DFT results

- LaYPd2As2 [#164]: DFT (r2SCAN) principal EFG component Vzz at the As site -6.66 ×10²¹ V/m², (Vxx − Vyy)/Vzz at the As site 0.00, unsigned quadrupole coupling constant (QCC) of As 50.1 MHz, highest As NQR frequency 25.1 MHz
- Ba3Al4O9 [P-1], interstitial Al: hybrid DFT (HSE06) (remark: further charges may be stable) ε(3+/2+) − Ev 2.30 eV, Ec − ε(3+/2+) 3.12 eV, ε(2+/1+) − Ev 3.09 eV, Ec − ε(2+/1+) 2.33 eV
- Cd2ClF3 [#63]: DFT (r2SCAN) valence-band separation Ev1 − Ev2 0.00 eV
- Sc3Mg3IrGe2 [#189]: DFT (r2SCAN) G-modulus 55.2 GPa, Young's modulus of elasticity 137 GPa, lateral contraction ratio ν 0.24, calculated density 5.28 g/cm³, bulk modulus −V(∂P/∂V) 87.0 GPa, universal anisotropy factor AU 0.26
- MnFeAl2 [#47]: DFT (r2SCAN) bulk modulus 115 GPa
- CuSiO [#5]: DFT (r2SCAN) energy above the convex hull of competing phases 88 meV per atom
- Cu7As [Pmmn]: r²SCAN+rVV10 intensity reflection coefficient at 450 nm 58 %, intensity reflection coefficient at 550 nm 68 %, intensity reflection coefficient at 633 nm 72 %, intensity reflection coefficient at 650 nm 73 %
- carbon (C) [#194]: r²SCAN+rVV10 ε2 at 0.5 eV excluding the intraband (Drude) term 15, ε2 at 0.75 eV excluding the intraband (Drude) term 14, ε2 at 1 eV excluding the intraband (Drude) term 9.2, ε2 at 1.25 eV excluding the intraband (Drude) term 7.5, ε2 at 1.5 eV excluding the intraband (Drude) term 6.7, ε2 at 2 eV excluding the intraband (Drude) term 5.6
- C12H11Br4NO2 [#4]: r²SCAN+rVV10 electron effective mass for density of states calculations 3.6 m_e, Nc at room temperature 1.7e+20 cm⁻³, splitting between the lowest and second-lowest conduction bands 0.01 eV, hole effective mass mp* 19 m_e, density of states effective mass of holes 13 m_e, valence band effective density of states Nv at room temperature 1.2e+21 cm⁻³
- Ba2La2O2S3 [#12], at the lattice parameters of Sr2La2O2S3: DFT (r2SCAN) lowest optical-branch frequency at the BZ center (negative for an imaginary mode) 70.19 cm-1, ⟨ε∞⟩ 4.570, orientationally averaged refractive index in the long-wavelength limit 2.138
- Y6NbO12 [#148]: DFT (r2SCAN) average volume per atom 14 Å³ per atom
- C8H12CuN18O6 [#2]: r²SCAN+rVV10 energy separation to the next valence band of the same spin 0.43 eV, separation of the valence-band edges of the two spin channels 0.25 eV
- Sb3Se3O2 [#139]: MACE-MPA-0+D3(BJ) (machine-learned potential) lowest optical-branch frequency at the BZ center (negative for an imaginary mode) -85.66 cm-1
- NiCu7 [#225]: DFT (r2SCAN) total e–ph coupling constant 0.09, percentage of the electron-phonon coupling constant λ from the three lowest branches 19 %, SC transition temperature (Tc) 0.00 K, anisotropic Tc 0.00 K, γ (with electron-phonon mass enhancement) 6.1 mJ/(K² mol of formula units), sum of the spin-up and spin-down DOS at the Fermi energy 0.30 per eV per atom
- MgNiBr4 [#166]: r²SCAN+U+rVV10 average electron effective mass 3.20 m_e
- TaRuSi [#62]: DFT (r2SCAN) calculated band gap Eg 0.0 eV [measured: TaRuSi (oI36, Ima2): band gap = 0 eV (a metal, no gap)]
- Ce2NiZn3 [Pmm2]: PET-OMat-S (machine-learned potential) Debye temperature derived from elastic moduli 220.5 K
- LaY2AlC [#123]: DFT (r2SCAN) intensity reflection coefficient at 450 nm 55 %, intensity reflection coefficient at 550 nm 50 %, intensity reflection coefficient at 633 nm 48 %, intensity reflection coefficient at 650 nm 48 %
- AlB2-type manganese diboride, strained +2.25% in shear between [1-100] and [0001]: PBEsol+DMFT largest lasting magnetic moment of any d shell in the paramagnetic regime 1.820 μB, largest instantaneous d-shell magnetic moment 2.499 μB
- Cu4MnSe4 [I-42m], at 4 GPa: hybrid DFT (HSE06) calculated band gap Eg 0.0 eV
- F-43m AlSb(111)B/P6322 BaAl2O4(0001) interface: r²SCAN+rVV10 W_sep 1.70 J/m^2, shortest nearest-neighbor distance across the interface 1.84 Å, interface dipole 1.30 eV
- La3Mg4Al2 [#12]: DFT (r2SCAN) optical absorption per unit volume of a small spherical particle in water between 400 and 700 nm 20 μm²/μm³, optical absorption per unit volume of a small spherical particle in water between 700 and 1350 nm 5.4 μm²/μm³
- Sr2PtH6 [#64], (110) slab, film thickness 7.7 Å: vdW-DF-cx surface EA 1.7 eV
- orthorhombic perovskite TbRhO3: DFT (r2SCAN) static dielectric constant 17
- YSc2In9 [P4/mmm]: DFT (r2SCAN) CIE L* 87, a* -1, yellowness (b*) 6, chroma in the CIE L*a*b* colour space 6
- BaCu3O4 [#65], Cu 2p3/2 core-level photoemission: hybrid DFT (HSE06) electron binding energy with the valence band edge Ev taken as zero 929.83 eV
- MnTi7F24 [#2]: r²SCAN+U (remark: the magnetic order is undecided) largest atomic magnetic moment 4.23 μB, spontaneous magnetization 0.28 T, energy by which FM order is favored over the best competing order 4 meV per magnetic atom
- Mo(110) in contact with CdF2(111): r²SCAN+rVV10 film–substrate separation 1.63 Å
- InSnTe2 [#166]: rev-vdW-DF2 calculated density 6.47 g/cm³, energy above the convex hull of competing phases 14 meV per atom, total density of states (TDOS) at EF 0.52 per eV per atom
- Mg7In [#139], (101) slab, outermost layer half a layer of In, subsurface Mg: DFT (r2SCAN) E_surf 0.8 J/m^2
- GaPSe4 [C2/c]: r²SCAN+rVV10 C44 3.9 GPa, C55 3.4 GPa, C66 4.1 GPa, C15 3.7 GPa, C25 -0.4 GPa, C35 -2.1 GPa
- C8H7ClFNO [#9]: r²SCAN+rVV10 electron effective mass for density of states calculations 6.8 m_e, Nc at room temperature 4.5e+20 cm⁻³, splitting between the lowest and second-lowest conduction bands 0.01 eV, hole effective mass mp* 8.1 m_e, density of states effective mass of holes 10 m_e, valence band effective density of states Nv at room temperature 7.9e+20 cm⁻³